Simulation summary

Q: What does r2SCAN meta-GGA give for HfNi2Ir [P4/mmm]?
A: The E_above_hull is 0.0 meV/atom, the cohesive energy (E_coh) is 6.32 eV atom⁻¹, the total DOS at the Fermi energy is 0.65 per eV per atom, the bare electronic specific heat coefficient γ is 6.16 mJ/(mol K²), the density is 14.86 g/cm³ and the ΔEf with SOC is -0.619 eV atom⁻¹.

Task: estimate the r2SCAN meta-GGA result for CsRuOsO6 [#74].
Answer: E_above_hull 1 meV/atom, cohesive energy (E_coh) 4.90 eV atom⁻¹, total DOS at the Fermi energy 0.22 per eV per atom, bare electronic specific heat coefficient γ 4.59 mJ/(mol K²), density 6.61 g/cm³ and ΔEf with SOC -1.332 eV atom⁻¹

Task: estimate the r2SCAN meta-GGA result for MgNi9Ge2 [#123].
Answer: E_above_hull 39 meV/atom, cohesive energy (E_coh) 4.45 eV atom⁻¹, total DOS at the Fermi energy 0.64 per eV per atom, bare electronic specific heat coefficient γ 18.0 mJ/(mol K²) and density 8.58 g/cm³

In experiments on MnSi2 (tetragonal), the density is 5.24 g/cm³.
Task: estimate the r2SCAN meta-GGA result for MnSi2 [P4/mmm].
Answer: E_above_hull 44 meV/atom, cohesive energy (E_coh) 4.38 eV atom⁻¹, total DOS at the Fermi energy 0.35 per eV per atom, bare electronic specific heat coefficient γ 2.46 mJ/(mol K²) and density 4.81 g/cm³

Task: estimate the r2SCAN meta-GGA result for CuSc6S5 [#12].
Answer: E_above_hull 16 meV/atom, cohesive energy (E_coh) 5.37 eV atom⁻¹, total DOS at the Fermi energy 0.36 per eV per atom, bare electronic specific heat coefficient γ 10.1 mJ/(mol K²) and density 3.83 g/cm³

Task: estimate the r2SCAN meta-GGA result for Y5Sn13 [#71].
Answer: E_above_hull 12 meV/atom, cohesive energy (E_coh) 4.02 eV atom⁻¹, total DOS at the Fermi energy 0.37 per eV per atom, bare electronic specific heat coefficient γ 15.5 mJ/(mol K²), density 6.96 g/cm³ and ΔEf with SOC -0.522 eV atom⁻¹

Q: What does r2SCAN meta-GGA give for La3Au2Al4 [#12]?
A: The E_above_hull is 62 meV/atom, the cohesive energy (E_coh) is 4.33 eV atom⁻¹, the total DOS at the Fermi energy is 0.74 per eV per atom, the bare electronic specific heat coefficient γ is 15.66 mJ/(mol K²), the density is 6.94 g/cm³ and the ΔEf with SOC is -0.688 eV atom⁻¹.

Task: estimate the r2SCAN meta-GGA result for YMgAu2Al2 [#164].
Answer: E_above_hull 21 meV/atom, cohesive energy (E_coh) 4.00 eV atom⁻¹, total DOS at the Fermi energy 0.45 per eV per atom, bare electronic specific heat coefficient γ 6.36 mJ/(mol K²), density 8.01 g/cm³ and ΔEf with SOC -0.726 eV atom⁻¹

Q: What does r2SCAN meta-GGA give for Ca3Ag3SiP2 [#189]?
A: The E_above_hull is 22 meV/atom, the cohesive energy (E_coh) is 3.66 eV atom⁻¹, the total DOS at the Fermi energy is 0.23 per eV per atom, the bare electronic specific heat coefficient γ is 4.86 mJ/(mol K²) and the density is 4.92 g/cm³.

Task: estimate the r2SCAN meta-GGA result for Ag3ZnAl6 [#164].
Answer: E_above_hull 39 meV/atom, cohesive energy (E_coh) 3.15 eV atom⁻¹, total DOS at the Fermi energy 0.27 per eV per atom, bare electronic specific heat coefficient γ 6.3 mJ/(mol K²) and density 5.65 g/cm³

Q: What does r2SCAN meta-GGA give for HfRuIrZn [#47]?
A: The E_above_hull is 47 meV/atom, the cohesive energy (E_coh) is 5.91 eV atom⁻¹, the total DOS at the Fermi energy is 0.56 per eV per atom, the bare electronic specific heat coefficient γ is 5.24 mJ/(mol K²), the density is 14.7 g/cm³ and the ΔEf with SOC is -0.597 eV atom⁻¹.

Task: estimate the r2SCAN meta-GGA result for Ba4InGe [#2].
Answer: E_above_hull 52 meV/atom, cohesive energy (E_coh) 2.89 eV atom⁻¹, total DOS at the Fermi energy 0.30 per eV per atom, bare electronic specific heat coefficient γ 4.32 mJ/(mol K²) and density 4.66 g/cm³

Task: estimate the r2SCAN meta-GGA result for Ag2Cr3TaS8 [Pm].
Answer: E_above_hull 49 meV/atom, cohesive energy (E_coh) 4.25 eV atom⁻¹, total DOS at the Fermi energy 0.21 per eV per atom, bare electronic specific heat coefficient γ 6.9 mJ/(mol K²), density 4.83 g/cm³ and ΔEf with SOC -0.839 eV atom⁻¹

Task: estimate the r2SCAN meta-GGA result for Ba3Mg2Ag2Au4 [#164].
Answer: E_above_hull 56 meV/atom, cohesive energy (E_coh) 3.19 eV atom⁻¹, total DOS at the Fermi energy 0.32 per eV per atom, bare electronic specific heat coefficient γ 8.2 mJ/(mol K²), density 7.68 g/cm³ and ΔEf with SOC -0.554 eV atom⁻¹

Q: What does r2SCAN meta-GGA give for V5Ru6Ge [#10]?
A: The E_above_hull is 2 meV/atom, the cohesive energy (E_coh) is 5.78 eV atom⁻¹, the total DOS at the Fermi energy is 0.50 per eV per atom, the bare electronic specific heat coefficient γ is 14.3 mJ/(mol K²) and the density is 9.63 g/cm³.

Q: What does r2SCAN+rVV10 give for Ba2CaLaSe4 [#10]?
A: The E_above_hull is 39 meV/atom, the cohesive energy (E_coh) is 5.02 eV atom⁻¹, the total DOS at the Fermi energy is 0.27 per eV per atom, the bare electronic specific heat coefficient γ is 5.04 mJ/(mol K²) and the density is 5.15 g/cm³.